compound	space group	method	reflectance trough wavelength [nm]	reflectivity at the dip [%]
orthorhombic In$_6$La$_5$Mg	Immm	r2SCAN	700	60
orthorhombic AuPd$_2$Ti	Pmmn	r2SCAN	530	53
tetragonal AuCa$_2$Pd$_3$Sb$_4$	P$\bar{4}$m2	r2SCAN	540	35
cubic Eu$_3$Ga$_4$Ni$_4$	I$\bar{4}$3m	r2SCAN	670	45
monoclinic AuNNi$_4$	C2/c	r2SCAN	390	46
tetragonal ordered CaPd$_2$Sb$_{1.5}$As$_{0.5}$	P$\bar{4}$m2	r2SCAN	460	26
La3PS2	P-3m1	r2SCAN+rVV10	640	7
rhombohedral Ag$_2$AlCuY$_4$	R$\bar{3}$m	r2SCAN	420	39
orthorhombic Ga$_5$InLa$_6$	Immm	r2SCAN	630	58
tetragonal CrGaPt$_6$	P4/mmm	r2SCAN	500	57
rhombohedral Ba$_2$CuGaZn$_6$	R$\bar{3}$m	r2SCAN	580	58
rhombohedral AlCMg	R$\bar{3}$m	r2SCAN+rVV10	460	21
tetragonal Ca$_2$MgPt$_4$Sb$_3$	P$\bar{4}$m2	r2SCAN	440	36
Ba2ScCmO6	Fm-3m	r2SCAN	600	9
cubic CuNi$_2$O$_4$	Fd$\bar{3}$m	r2SCAN+U	490	17
rhombohedral Al$_6$Ga$_{12}$Mo	R$\bar{3}$	r2SCAN	530	69
Zr4CuGa3	Pmm2	r2SCAN	520	37
orthorhombic Ag$_2$O$_5$Sr$_3$	Immm	r2SCAN	460	12
Fe2NiRh	Cmmm	r2SCAN	650	57
Ir2InGa	P4/mmm	r2SCAN	420	39
tetragonal LaMg$_9$Pd$_2$	I4$_1$/amd	r2SCAN	410	56
tetragonal BaGeInMg$_2$	I4mm	r2SCAN	400	44
orthorhombic AlAu$_2$Zn$_2$	Cmc2$_1$	r2SCAN	570	62
V2GaN	R-3m	r2SCAN	400	45
tetragonal Ag$_3$InSn$_4$Sr$_2$	P$\bar{4}$m2	r2SCAN	650	50
tetragonal OPdScY$_2$	P4/mmm	r2SCAN	420	31
tetragonal CuTaZn	I4mm	r2SCAN	520	40
orthorhombic MoPt$_2$Si$_3$	Pmc2$_1$	r2SCAN	510	43
tetragonal ordered ZrSiSe$_{0.5}$S$_{0.5}$	P4mm	r2SCAN	410	40
Ba3Pd2O7	I4/mmm	r2SCAN	440	13
Y3Mg2Au3Cd	Amm2	r2SCAN	740	55
YSc3Zr2N6	C2/m	r2SCAN	580	2